Crystal	Symmetry	Case	Method	Energy above the competing phase assemblage with the Perdew-Burke-Ernzerhof functional [meV/atom]
Cu2MnO4	Imma	compare: mixture	PBE against the same mixture	26